First-principles data

GeCl2·2H2O (space group P21/c) by r2SCAN+rVV10 → formation energy per atom -1.05 eV atom⁻¹
tetragonal BaMgP₂Zn₅ (space group P4/mmm, No. 123) by r2SCAN (remark: doubtful: it includes the strain energy of another functional's geometry) → formation energy per atom -0.35 eV atom⁻¹
rhombohedral GeSi₆Sn₃ (space group R3m, No. 160) by SCAN+rVV10 (remark: doubtful: it includes the strain energy of another functional's geometry) → formation energy per atom 0.17 eV atom⁻¹
rhombohedral Re₂SSeTe₂ (space group R3m, No. 160) by GAM (remark: doubtful: it includes the strain energy of another functional's geometry) → formation energy per atom 0.33 eV atom⁻¹
LiCdBO3 (space group P-1) by r2SCAN → formation energy per atom -2.15 eV atom⁻¹
Sr2FeO3F (space group P4/nmm) by r2SCAN+U → formation energy per atom -2.91 eV atom⁻¹
hexagonal La₄P₃Te (space group P6₃/mmc, No. 194) by r2SCAN+rVV10 → formation energy per atom -1.87 eV atom⁻¹
monoclinic AuPd₄Sb (space group C2/m, No. 12) by r2SCAN → formation energy per atom -0.27 eV atom⁻¹
orthorhombic Al₃CuRu₂ (space group Cmmm, No. 65) by optB88-vdW → formation energy per atom -0.60 eV atom⁻¹
orthorhombic Al₄As₄InP (space group Imm2, No. 44) by MACE-MPA-0 (machine-learned potential) → formation energy per atom -0.45 eV atom⁻¹
calcite-type cadmium carbonate by PBE0 → formation energy per atom -1.43 eV atom⁻¹ [lab value: formation enthalpy -750.6 kJ/mol (otavite, 298 K)]
Ba2AgZn4In3 (space group P-4m2) by r2SCAN → formation energy per atom -0.34 eV atom⁻¹